intermetallic Mo$_3$Co$_3$Al$_2$ (R32) | MACE-MPA-0 (machine-learned potential) | cell volume V (hexagonal axes, Z = 3) 318.1 Å³
ordered Cs$_{0.5}$K$_{0.5}$Cl$_{0.5}$I$_{0.5}$ (P4/mmm) | DFT-r2SCAN | cell volume V 189.2 Å³ | number of atoms in the cell 4 | volume per atom 47.30 Å³
SrMg2Au4 (I4/mmm) | DFT-r2SCAN | cell volume V (14 atoms) 287.0 Å³
CrMoN$_2$ (chromium molybdenum nitride) (P$\bar{3}$m1) | DFT-PBE (remark: doubtful) | cell volume V (Z = 1) 36.58 Å³
Sr$_2$Pt$_6$AlP (strontium platinum aluminum phosphide) (R$\bar{3}$m) | DFT-r2SCAN | cell volume V (hexagonal axes) 610.2 Å³ | number of formula units Z 3
HgRb$_2$GeSe$_4$ (I$\bar{4}$2m) | PET-OMAD-S (machine-learned potential) | cell volume V 461.1 Å³ | number of atoms in the cell 16 | volume per atom 28.82 Å³
Pt2Au (P-3m1) | EAM (force field) | cell volume V (3 atoms) 47.37 Å³ | volume per atom 15.79 Å³
B2 AuY | DFT-PBEsol | cell volume V 44.72 Å³ | number of atoms in the cell 2 | volume per atom 22.36 Å³
CuO (copper oxide) (P4$_2$/mmc) | DFT-PBEsol | cell volume V 42.84 Å³ | number of atoms in the cell 4 | volume per atom 10.71 Å³
InMn$_7$Ag$_7$GdF$_{48}$ (P1) | r2SCAN+U | cell volume V 839.0 Å³ | number of atoms in the cell 64
Ga3Se2S (Cm) | PET-MAD-S 1.6+D3(BJ) (machine-learned potential) | cell volume V (Z = 4) 561.1 Å³
NbWO5 (C2/m) | r2SCAN+U | cell volume V 387.2 Å³ | number of formula units Z 4